First-principles data

With HSE, we obtain for CdHg3Mg4S2Se6 [Cm] a volume of the conventional unit cell (32 atoms) of 862.1 Å³.

With r2SCAN+U, we obtain for CuFe₃O₆ [R3] a unit cell volume (hexagonal axes, 30 atoms) of 298.8 Å³.

Calculations on YRh₂Si [R-3m] with r2SCAN+rVV10 yield a unit cell volume (hexagonal axes) of 589.3 Å³ and a number of formula units Z of 9.

Calculations on AgAl₇ [Fm-3m] with vdW-DF3-opt1 yield a cell volume (Z = 4) of 524.0 Å³ and a volume per atom of 16.38 Å³.